Calculated properties

- W2YCsO8 in P-3m1, no. 164: r²SCAN density 4.616 g/cm³, mean distance to the nearest neighbour 1.934 Å, lattice constant a 6.029 Å, lattice constant c 8.199 Å, mean distance from the Y site to its 6 nearest neighbours 2.243 Å
- Ir2SiO6 in P-42_1m, no. 113: r²SCAN density 9.64 g/cm³, energy above competing phases 85 meV/atom, cohesive energy 5.55 eV/atom, states at Fermi level 0.30 per eV per atom
- WMo3Se8 in Cm, no. 8: HSE06+D3 density 7.564 g/cm³, mean distance to the nearest neighbour 2.507 Å
- Ga8As7N in F-43m, no. 216: r²SCAN density 5.39 g/cm³, energy above competing phases 135 meV/atom, cohesive energy 3.32 eV/atom, states at Fermi level 0.06 per eV per atom
- MnAc2O5 in Pnma, no. 62: r²SCAN density 9.04 g/cm³, energy above competing phases 7 meV/atom, cohesive energy 6.19 eV/atom
- a-Si–Te–Se–S (18 at.% Si, 15 at.% Te, 39 at.% Se and 28 at.% S): r2SCAN+rVV10 (remark: a learned potential made the glass) density 3.53 g/cm³
- amorphous Al63Si31Ca6 oxynitride with 49% N: r2SCAN+rVV10 (remark: a learned potential made the glass) density 2.985 g/cm³, Young's modulus 174.092 GPa, mean coordination of the cations 4.255, mean bond length 1.856 Å, formation energy -2.177 eV/atom
- SrBaI4 in P2_1/m, no. 11: r²SCAN density 4.85 g/cm³, energy above competing phases 20 meV/atom, cohesive energy 3.48 eV/atom
- HfLuCaBa3Li3O9 in C222_1, no. 20: r²SCAN density 6.39 g/cm³, energy above competing phases 28 meV/atom, cohesive energy 5.75 eV/atom
- amorphous indium tin aluminum oxide (Sn/(In+Sn+Al) = 0.11, Al/(In+Sn+Al) = 0.1): r2SCAN+rVV10 (remark: a learned potential made the glass) density 6.516 g/cm³, Young's modulus 110.356 GPa, mean coordination of the cations 5.550, mean bond length 2.116 Å, formation energy -1.912 eV/atom
- Lu5Ge3 in P63/mcm: r²SCAN density 9.97 g/cm³, energy above competing phases -65 meV/atom, cohesive energy 5.03 eV/atom, states at Fermi level 0.43 per eV per atom
- InZn12 in I4/mmm, no. 139: r²SCAN (remark: elastically unstable) density 7.34 g/cm³
- a-Ga-In-Sn-O (cation ratio Ga:In:Sn = 72:15:13): r2SCAN+rVV10 (remark: a learned potential made the glass) density 5.779 g/cm³, Young's modulus 121.777 GPa, mean coordination of the cations 5.004, mean bond length 1.971 Å, formation energy -1.938 eV/atom
- Hg5Ge8Bi7 in P2_1/m, no. 11, non-spin-polarized: r2SCAN+rVV10 density 8.93 g/cm³, cohesive energy 2.67 eV/atom, states at Fermi level 0.145 per eV per atom
- MoPd3Ni in C2/c: r²SCAN density 11.19 g/cm³, mean distance to the nearest neighbour 2.652 Å, lattice constant a 4.709 Å, lattice constant b 13.54 Å, lattice constant c 4.712 Å, β of the conventional cell 110.5 °
- FeMnLaS4 in Imma, no. 74: r²SCAN density 3.98 g/cm³, cohesive energy 4.63 eV/atom
- V2TiC3 in Immm, no. 71: r²SCAN density 5.54 g/cm³, energy above competing phases 50 meV/atom, cohesive energy 6.83 eV/atom, states at Fermi level 0.41 per eV per atom
- Rb3K11Se3P4O16 in P1, no. 1: r²SCAN density 3.10 g/cm³, energy above competing phases 26 meV/atom, cohesive energy 4.28 eV/atom
- Al2SeS2 in Cc, no. 9: HSE density 2.822 g/cm³, mean distance to the nearest neighbour 2.251 Å, lattice constant a 6.662 Å, lattice constant b 11.26 Å, lattice constant c 6.653 Å, β of the conventional cell 111.6 °
- RhHf in Cmcm, no. 63, non-spin-polarized: r²SCAN density 13.32 g/cm³, cohesive energy 6.80 eV/atom, states at Fermi level 0.531 per eV per atom
- MnNi3Mg3O8 in R-3m, no. 166: r2SCAN+U density 4.92 g/cm³, energy above competing phases 7 meV/atom
- Au2Zr5N4 in P-3m1: r²SCAN density 9.48 g/cm³, energy above competing phases 255 meV/atom, cohesive energy 6.29 eV/atom, states at Fermi level 0.34 per eV per atom
- CuNbSiSb in P4/nmm, no. 129: r2SCAN+rVV10 density 7.24 g/cm³, energy above competing phases 147 meV/atom, cohesive energy 4.89 eV/atom, states at Fermi level 0.35 per eV per atom
- MoHf2O7 in P2_1, no. 4: r2SCAN+rVV10 density 7.97 g/cm³, cohesive energy 7.04 eV/atom